Computed values

With r²SCAN+U, we obtain for Ba3Mn2V4O14F2 [C2/m] a high-frequency edge of the phonon DOS of 955 cm-1, a highest zone-center longitudinal optical phonon frequency of 955 cm-1, an average phonon frequency of 349 cm-1, a Debye temperature from the first moment of the phonon density of states of 669 K, a largest gap in the phonon spectrum of 207 cm-1 and a ZPE of 64.9 meV per atom.